Computed values

TlInGa2P4 (I-4) | HSE06 | magnetic moment 0.00 μB/atom
tetragonal Y2TaMnSi2 (yttrium tantalum manganese silicide) (P-4m2) | r²SCAN+SOC | orbital moments (spins along c, Ta) -0.036 μB
Co2CuAl4 (C2/m) | r²SCAN | mean distance from the Co site to its 11 nearest neighbours 2.522 Å
monoclinic Y6Al2CrN3 (yttrium aluminum chromium nitride) (C2/m) | r²SCAN (remark: not the ground state) | density of states within about 0.4 eV of the Fermi level 0.513 states/eV per atom | spin polarisation near the Fermi level 4.18 % | largest spin moment on one atom 4.438 μB
tetragonal Ir4Ge5 (iridium germanide) (P-4c2), (104) face, terminated by Ge over Ge and Ge, from the bulk band edges | r²SCAN | surface electron affinity 4.38 eV
Ti2Si (Pnma) | r²SCAN | log moment slope with log volume 5.21 | hydrostatic bulk modulus 140 GPa
Ta2RhC (R-3m) | r²SCAN | resistivity times mean free path along worst axis 32.9 ×10⁻¹⁶ Ω m²
cubic MoMn2Si (molybdenum manganese silicide) (Fm-3m) | GGA-PBEsol | lowest optical phonon at the zone centre (negative if imaginary) 205.9 cm⁻¹
trigonal Fr2SeO3 (P-3m1) | HSE06 | calculated least direct gap 5.44 eV | calculated band gap with spin-orbit coupling 5.31 eV | calculated least direct gap with spin-orbit coupling 5.40 eV
monoclinic Sr2MgTeO6 (C2/m) | G0W0 with spin-orbit coupling | calculated band gap 5.61 eV
cubic Ce3Sn intermetallic (Pm-3m) | r²SCAN | states at the Fermi level per eV per atom of its element (Ce 5d) 0.70 | states at the Fermi level per eV per atom of its element (Ce 4f) 1.11 | states at the Fermi level per eV per atom of its element (Sn 5s) 0.007 | states at the Fermi level per eV per atom of its element (Sn 5p) 0.11
samsonite (Ag4MnSb2S6) | r²SCAN | nearest neighbours (Ag–S) 2.40 Å | nearest neighbours (Sb–S) 2.45 Å | nearest neighbours (Mn–S) 2.58 Å
trigonal TaMo3Se7Te (P3m1), neutral molybdenum vacancy defect (site 3 of 3), 36-atom cell | LDA | density of states within about 0.4 eV of the Fermi level 0.460 states/eV per atom
Sr2CaWO6 (P21/c), neutral W vacancy, W-rich | r²SCAN | change of net moment 0.0 μB
3R-WSe2, +0.5% biaxial strain in the (0001) plane | vdW-DF2 | energy relative to the unstrained cell 0.618 meV/atom | mean in-plane stress, positive in tension 0.864 GPa
cubic MoNi7 intermetallic (Fm-3m) | HSE06 (remark: doubtful: it includes the strain energy of another functional's geometry) | formation energy 0.20 eV/atom
monoclinic Ca3V2O7 (calcium vanadium oxide) (Cm) | r²SCAN+U | magnetic moment 0.00 μB/atom
V2Rh3Pt4 (C2/m) | r²SCAN | states at the Fermi level 0.95 per eV per atom
Au2TeS (Cm) | r²SCAN | shear modulus 10 GPa | Young's modulus 26 GPa
Ca5Ni4 (C2/m) | r²SCAN | elastic constant (C46) 3.0 GPa
CaZr(BO3)2 (R-3) | r²SCAN, quasi-harmonic to first order | mean linear thermal expansion at 300 K by r2SCAN 5.9 10⁻⁶/K | mean linear thermal expansion from 300 to 1000 K by r2SCAN 7.1 10⁻⁶/K | mean Grüneisen parameter at 300 K by r2SCAN 0.84 | thermal pressure coefficient at 300 K by r2SCAN 1.97 MPa/K | thermal expansion along a at 300 K by r2SCAN 1.8 10⁻⁶/K | thermal expansion along b at 300 K by r2SCAN 1.8 10⁻⁶/K
orthorhombic Mg5Pt6Au intermetallic (Immm) | r²SCAN | width of hyperbolic range 0.00 eV | mean interband ε2 from 800 to 2500 nm 28
tetragonal NiIr intermetallic (P4/mmm) | r²SCAN | field gradient Vzz (Ni) 0.68 ×10²¹ V/m² | field gradient's asymmetry (Ni) 0.00 | quadrupole coupling size (Ni) 2.67 MHz | highest NQR line (Ni) 1.34 MHz
monoclinic Ba2AuZn2 intermetallic (C2/m) | r²SCAN | elastic constant (C44) 10.7 GPa | elastic constant (C55) 10.2 GPa | elastic constant (C66) 9.7 GPa | elastic constant (C15) -3.0 GPa | elastic constant (C25) -1.8 GPa | elastic constant (C35) -5.9 GPa
rhombohedral ordered CaSe0.5S0.5 (R-3m) | r²SCAN+rVV10 | density 3.27 g/cm³ | energy above competing phases 7 meV/atom | cohesive energy 4.95 eV/atom
monoclinic EuI2 | r²SCAN+rVV10 | field gradient Vzz (Eu) -3.60 ×10²¹ V/m² | field gradient's asymmetry (Eu) 0.35 | quadrupole coupling size (Eu) 78.5 MHz | highest NQR line (Eu) 23.0 MHz
spinel-type K2Cd(CN)4 | LDA | bulk modulus 21 GPa
PbCuF4 (I4/mcm) | r²SCAN+U | formation energy -2.23 eV/atom
film of perovskite YScO3(110) on rhombohedral Sb2TeSe2(0001) | r²SCAN+rVV10 with HSE06 band edges | valence offset (film less substrate) -1.22 eV | conduction offset (film less substrate) 4.58 eV
amorphous La24.4Al15.6O60 | r²SCAN+rVV10 (remark: a learned potential made the glass) | electronic dielectric constant 3.74 | static dielectric constant 19.8
GeSi3 (I-42d) | LC-ωPBE | calculated smallest direct gap 5.282 eV
film of tetragonal AlInP2(100) [zincblende (110)] on tetragonal AlGaAs2(112) [zincblende (110)], fit 4 | r²SCAN+rVV10 with dielectric-dependent hybrid r²SCAN band edges (remark: not checked against measurements) | valence offset (film less substrate) -0.42 eV | conduction offset (film less substrate) 0.10 eV